First-principles data

BaSbAs [Amm2, orthorhombic] by r2SCAN meta-GGA -> longest Sb bond length in the first coordination shell 3.698 Å